Simulation summary

crystal, space group, functional, remark, result
ScAlN2, I41/amd, PET-MAD-S 1.6 (machine-learned potential), -, volume of the unit cell 158.2 Å³; number of atoms in the cell 16
IrTe2 (iridium ditelluride), "C2/m, No. 12", DFT (r2SCAN), -, volume of the conventional unit cell (Z = 6) 436.7 Å³
Cd8ZnBe7O16, I-4, r²SCANh, -, cell volume 682.2 Å³; number of atoms in the cell 64
ordered W0.75Mo0.25, "Pm-3m, No. 221", DFT (PBE), -, unit-cell volume 65.27 Å³; number of atoms in the cell 4
ZrSi2O6, C2, PET-MAD-S 1.6 (machine-learned potential), -, unit cell volume (18 atoms) 279.9 Å³
Zr4GeAlC2, "P-6m2, No. 187", DFT (PBE), -, volume of the unit cell 136.3 Å³; number of atoms in the cell 8
AgI3, "R-3m, No. 166", BEEF-vdW, -, "unit cell volume (hexagonal axes, Z = 3) 510.7 Å³; volume per atom 42.56 Å³"
In2Al2BAs5, "Cm, No. 8", DFT (r2SCAN), -, cell volume 455.9 Å³; number of formula units Z 2
ScB5P6, "Amm2, No. 38", r²SCAN+rVV10, doubtful: it relaxed to a cell whose proportions differ from the given one's by over 8%, cell volume V (Z = 2) 405.3 Å³; volume per atom 16.89 Å³
B6P3AsSb2, P3m1, MACE-MPA-0 (machine-learned potential), -, unit cell volume (12 atoms) 171.8 Å³
Pd5GaTe, "P4/mmm, No. 123", DFT (r2SCAN), -, volume of the conventional unit cell 117.3 Å³; number of atoms in the cell 7
YSc4N5, "C2/m, No. 12", DFT (PBE), -, unit cell volume 243.1 Å³; number of formula units Z 2
GdNi, Cmcm, HSE06+D3, -, unit-cell volume (8 atoms) 153.1 Å³
Cd2LaRh, "Cmcm, No. 63", PET-OMAD-S (machine-learned potential), doubtful: it relaxed to a cell whose proportions differ from the given one's by over 8%, volume of the conventional unit cell 349.7 Å³; number of formula units Z 4
Sc5C3As, Cmcm, DFT (r2SCAN), -, conventional cell volume 2235 Å³; number of atoms in the cell 144; volume per atom 15.52 Å³
NaAlS2, "I-42d, No. 122", DFT (r2SCAN), -, volume of the unit cell 360.3 Å³; number of atoms in the cell 16
BaCu2O2, I41/amd, hybrid DFT (HSE06), -, cell volume V 332.6 Å³; number of formula units Z 4; volume per atom 16.63 Å³
Sc4Pd4SnPb, "P4/m, No. 83", PET-OMat-S (machine-learned potential), -, conventional cell volume 196.7 Å³; number of formula units Z 1; volume per atom 19.67 Å³
Co7AgNi2, P3m1, MACE-MPA-0 (machine-learned potential), -, unit-cell volume (Z = 1) 116.8 Å³
Cs2PoI6, Fm-3m, optB88-vdW, -, unit cell volume 1699 Å³; number of formula units Z 4
HgBa2Ca2Pd3O8, "P4/mmm, No. 123", DFT (PBEsol), -, volume of the unit cell (16 atoms) 251.6 Å³; volume per atom 15.73 Å³
Cd4ZnSe2S2Te, "C2, No. 5", SevenNet-0 (machine-learned potential), -, unit cell volume 1126 Å³; number of formula units Z 4; volume per atom 28.14 Å³
MgSb2, "Pna21, No. 33", r²SCAN+rVV10, -, volume of the conventional unit cell (12 atoms) 427.2 Å³; volume per atom 35.60 Å³
ScInS2, "P-3m1, No. 164", DFT (r2SCAN), -, conventional cell volume 92.31 Å³; number of atoms in the cell 4; volume per atom 23.08 Å³